Simulation summary

- AlB2-type LuB2: PBEsol unit cell volume (3 atoms) 32.75 Å³, volume per atom 10.92 Å³